First-principles data

V₂Co (I4/mmm, tetragonal) by DFT-r2SCAN => net moment 1.49 μB/formula unit
Cd₂CuC₁₀N₄O₈H₁₄Cl₄ (P1̄, triclinic) by DFT-HSE06 => magnetic moment 1.00 μB per formula unit
Sm₃Pt₇Sb₄ (C2/m, monoclinic) by DFT-r2SCAN (remark: 4f moments left out) => total spin moment 0.00 μB per formula unit
YAG (yttrium aluminium garnet) by DFT-r2SCAN => magnetic moment 0.00 μB/formula unit
NaVWSbO₈ (P2, monoclinic) by r2SCAN+U (remark: the magnetic order is undecided) => magnetic moment 1.00 μB/formula unit
Ca2LaTaO6 (R3) by DFT-r2SCAN => total spin moment per formula unit 0.00 μB
rubidium iron molybdate (P3̄m1, trigonal) by B3LYP (remark: in its own antiferromagnetic order) => magnetic moment 0.00 μB per formula unit
YCo2Zn (R3m) by DFT-PBEsol (remark: another spin order may be lower) => net moment per formula unit 2.15 μB
GaAl (C2/m, monoclinic) by DFT-r2SCAN => magnetic moment 0.00 μB per formula unit
Na3Zn2SbO6 (C2/m) by DFT-r2SCAN => total moment μ_tot 0.00 μB per formula unit
TbTiTaO₆ (Pmn2₁, orthorhombic) by DFT-HSE06 (remark: 4f moments left out) => net magnetic moment 0.00 μB per formula unit
RuPtCuAl (F4̄3m, cubic) by MVS (remark: doubtful; another spin order may be lower) => magnetic moment 1.05 μB/formula unit
TlNdTe₂ (R3̄m, rhombohedral) by r2SCAN+rVV10 (remark: 4f moments left out) => magnetic moment 0.00 μB/formula unit
La2CrAlO6 (P4/mmm) by DFT-HSE06 (remark: not the ground state) => total spin moment 3.0 μB/formula unit
MnNi₄Ga₃ (R3̄m, rhombohedral) by r2SCAN+rVV10 => magnetic moment 4.59 μB per formula unit
CaCeNi₄Al₂ (P6̄m2, hexagonal) by DFT-r2SCAN => magnetic moment per formula unit 0.00 μB
PtThBr (P4/nmm, tetragonal) by r2SCAN+rVV10 => total magnetic moment 0.00 μB per formula unit
NaAgAl₂F₈ (Amm2, orthorhombic) by DFT-HSE06 => magnetic moment per formula unit 0.00 μB
Rh₃PdAl₃ (R3̄, rhombohedral) by DFT-r2SCAN => total magnetization per formula unit 0.00 Bohr magnetons
GdTiO₃ (Pnma, orthorhombic) by DFT-HSE06 => total magnetic moment 6.0 μB/formula unit
CsAg₂Te₂ (P1̄, triclinic) by DFT-r2SCAN => total magnetic moment 0.00 μB/formula unit
Pb₃Zn₃WO₆(PO₄)₂ (P321, trigonal) by r2SCAN+rVV10 => magnetic moment 0.00 μB/formula unit
MgHfIn₂ (P4/mmm, tetragonal) by DFT-r2SCAN => net magnetic moment 0.00 μB per formula unit
RbPt3AuSn4 (Cm) by DFT-r2SCAN => magnetic moment 0.00 μB per formula unit
niobium(IV) bromide (C2/m, monoclinic) by r2SCAN+D4 => total magnetic moment per formula unit 0.00 μB
Mg2PoBr2 (R-3m) by HSE06+D3 => net moment per formula unit 0.00 μB
Zr₅N₆ (Cmcm, orthorhombic) by DFT-r2SCAN => magnetic moment per formula unit 0.00 μB
Rb₂CuF₅ (Pnma, orthorhombic) by DFT-r2SCAN => net moment per formula unit 0.00 μB
SnP₂S₆ (P312, trigonal) by HSE06+D3 => magnetic moment 0.00 μB/formula unit
SrMnO2 (Pna21) by DFT-r2SCAN => total spin moment 0.00 μB/formula unit
Sb2SiTe4 (R-3m) by HSE06+D3 => total moment μ_tot 0.00 μB per formula unit
Na₆O(SeO₄)₂ (Fm3̄m, cubic) by DFT-r2SCAN => net moment per formula unit 0.00 μB